Simulation summary

tantalum diboride (10-11) on top of cubic germanium telluride (100) by r²SCAN+rVV10 (remark: this method failed a lab check: work of separation) -> work of separation 1.21 J/m²
dihafnium silicide (101) on top of vanadium phosphide (10-10) by r²SCAN+rVV10 -> work of separation 2.99 J/m², shortest distance across 2.34 Å, contact potential -1.44 eV
P-3m1 BaMg2As2(10-11) on Pnma BaH2(001), fit 2 by r²SCAN+rVV10 -> work of separation 0.664 J/m², shortest distance across 1.93 Å, interface dipole 0.971 eV
niobium diboride (10-11) on top of zinc metagermanate (0001) by r²SCAN+rVV10 (remark: this method failed a lab check: work of separation) -> work of separation 1.14 J/m²
Ti<sub>3</sub>AlN(100) on top of zirconium nitride (100) by r²SCAN+rVV10 -> work of separation 2.35 J/m², shortest distance across 2.08 Å, contact potential 1.62 eV
Im-3m K(110) on Pbam Ca2SnO4(111) by r²SCAN+rVV10 (remark: this method failed a lab check: work of separation) -> work of separation 0.626 J/m²
Cmcm Y3Ge4(001) on P63mc AlN(10-10), fit 2 by r²SCAN+rVV10 (remark: this method failed a lab check: work of separation) -> work of separation 1.70 J/m²
P4/nmm ZrSiS(001) on P4/nmm LaOCl(001) by r²SCAN+rVV10 (remark: this method failed a lab check: work of separation) -> work of separation 0.23 J/m²
gallium antimonide (110) on top of Sr<sub>3</sub>P<sub>2</sub>O<sub>8</sub>(01-12) by r²SCAN+rVV10 -> work of separation 0.425 J/m², shortest distance across 2.00 Å, interface dipole 1.20 eV
zirconium monosulfide (001) on top of CsS(011) by r²SCAN+rVV10 (remark: this method failed a lab check: work of separation) -> work of separation 0.27 J/m²
Fm-3m Co(111) on P63/mmc Nb2GaC(0001) by r²SCAN+rVV10 -> work of separation 5.13 J/m², shortest distance across 2.51 Å, contact potential 0.584 eV
molybdenum digermanide (100) on top of boron arsenate (100) by r²SCAN+rVV10 (remark: this method failed a lab check: work of separation) -> work of separation 1.03 J/m²
Ca<sub>2</sub>Pt<sub>3</sub>O<sub>8</sub>(0001) on top of MgPSe<sub>3</sub>(0001) by r²SCAN+rVV10 -> work of separation 0.42 J/m², shortest distance across 3.20 Å, interface dipole 1.43 eV
diniobium carbide (100) on top of tetragonal zirconia(001) by r²SCAN+rVV10 (remark: this method failed a lab check: work of separation) -> work of separation 2.16 J/m²
hexagonal cadmium selenide (10-10) on top of BaAl<sub>2</sub>Te<sub>4</sub>(100) by r²SCAN+rVV10 -> work of separation 0.269 J/m², shortest distance across 3.01 Å, interface dipole 0.421 eV
tungsten mononitride (10-10) on top of aluminum(100), fit 4 by r²SCAN+rVV10 -> work of separation 1.96 J/m², shortest distance across 2.07 Å, contact potential 0.633 eV
Na<sub>2</sub>PtO<sub>2</sub>(001) on top of copper indium sulfide (110) by r²SCAN+rVV10 -> work of separation 0.532 J/m², shortest distance across 2.16 Å, interface dipole -1.58 eV
Fd-3m Bi2Ir2O7(111) on P63/mmc Zn(0001) by r²SCAN+rVV10 -> work of separation 1.51 J/m², shortest distance across 1.93 Å, contact potential 1.57 eV
yttrium oxyfluoride (0001) on top of tellurium dioxide (110) by r²SCAN+rVV10 -> work of separation 0.43 J/m², shortest distance across 2.29 Å, interface dipole 0.79 eV
CoGa(110) on top of KNdTe<sub>2</sub>(0001) by r²SCAN+rVV10 (remark: this method failed a lab check: work of separation) -> work of separation 0.353 J/m²
neodymium nitride (100) on top of SrMg<sub>2</sub>As<sub>2</sub>(0001) by r²SCAN+rVV10 -> work of separation 1.38 J/m², shortest distance across 2.08 Å, interface dipole -1.03 eV
zinc oxide (0001)A on top of cubic zirconia(111), fit 2 by r²SCAN+rVV10 -> work of separation 1.73 J/m², shortest distance across 1.92 Å
film of gold(111) on boron phosphide (110) (zinc blende structure) by r²SCAN+rVV10 (remark: this method failed its lab check) -> work of separation 2.02 J/m², work of adhesion (at most twice the metal's surface energy) 2.02 J/m², contact angle 49 degrees
lead(111) on top of calcium hexafluoroplatinate (01-12) by r²SCAN+rVV10 (remark: this method failed a lab check: work of separation) -> work of separation 1.50 J/m²
film of rhenium(0001) on C-terminated tungsten carbide (0001) (tungsten carbide structure) by r²SCAN+rVV10 -> work of separation 6.94 J/m², work of adhesion (at most twice the metal's surface energy) 6.41 J/m², contact angle 0 degrees, spacing 1.49 Å
molybdenum trioxide (100) on top of actinium oxide (0001) by r²SCAN+rVV10 -> work of separation 0.40 J/m², shortest distance across 2.73 Å, interface dipole 0.92 eV
nickel arsenide (10-11) on top of magnesium(10-10), fit 2 by r²SCAN+rVV10 -> work of separation 1.73 J/m², shortest distance across 2.46 Å, contact potential 1.48 eV
copper(111) on top of germanium disulfide (001) by r²SCAN+rVV10 (remark: this method failed a lab check: work of separation) -> work of separation 0.937 J/m²
niobium(111) on top of iron carbide (110) by r²SCAN+rVV10 -> work of separation 4.62 J/m², shortest distance across 2.23 Å, contact potential -0.69 eV
silica(110) [I-42d] on top of cubic zinc sulfide (110) by r²SCAN+rVV10 -> work of separation 0.77 J/m², shortest distance across 1.88 Å, interface dipole 0.04 eV
scandium trialuminide (111) on top of Ag<sub>2</sub>BaGeS<sub>4</sub>(001) by r²SCAN+rVV10 (remark: this method failed a lab check: work of separation) -> work of separation 1.14 J/m²
KErTe<sub>2</sub>(10-14) on top of titanium dioxide (100) [P4<sub>2</sub>/mnm] by r²SCAN+rVV10 -> work of separation 0.757 J/m², shortest distance across 2.22 Å, interface dipole -0.608 eV